| formula | symmetry | method | perceptual lightness L* | CIELAB red-green coordinate a* | yellowness (b*) | CIE 1976 a,b chroma |
|---|---|---|---|---|---|---|
| rock-salt neodymium monoantimonide | - | r2SCAN+rVV10 | 68 | 0.00 | 0.00 | 1 |
| iridium disulphide | C2/m | r2SCAN | 70 | -1 | -3 | 3 |